Calculated properties

formula	symmetry	system	method	margin from the conduction edge up to the lowest empty d level by G0W0 from r2SCAN [eV]
iron monosulfide (FeS)	Cmc2$_{1}$, no. 36	start: r²SCAN	spin-polarised G0W0 from r2SCAN	0.00